Computed values

| Formula | Space group | Method | Net moment per formula unit [μB] |
|---|---|---|---|
| orthorhombic NiRu3Al4 | Pmmm | r2SCAN meta-GGA | 0.00 |